SrCaY4S8 (No. 160), evaluated at temperature T = 600 K by r2SCAN+rVV10 → frequency at which the normalised accumulated lattice thermal conductivity for 100 nm crystallites reaches 50% 46 cm^-1, frequency at which the normalised accumulated lattice thermal conductivity for 100 nm crystallites reaches 90% 136 cm^-1
RhCuZn2 (No. 225) by DFT (r2SCAN) (remark: elastically unstable) → stiffness coefficient c11 149 GPa, stiffness coefficient c12 174 GPa, stiffness coefficient c44 97.3 GPa
BiWO2 (No. 166) by r2SCAN+U → total magnetic moment per atom 0.00 μ_B/atom
Ti3Sb/H-terminated diamond(110) interface by DFT (r2SCAN) → interfacial energy -0.37 J/m^2
monoclinic SrNb2O6, Sr-site La, in the growth limit that most favours this defect by r2SCAN with HSE06 band edges (remark: further charges may be stable) → formation energy (charge +1, Fermi level at VBM) -4.26 eV
InGa3P4 (No. 160) by DFT (r2SCAN) → low-frequency dielectric constant 11.9
Na3CrCl6 (P-31c) by r2SCAN+U → average on-site IFC (Na) 34 N/m, average on-site IFC (Cr) 217 N/m, average on-site IFC (Cl) 70 N/m
Pb2PuO5 (C2/m) by hybrid DFT (HSE06) → computed minimum direct energy gap 2.50 eV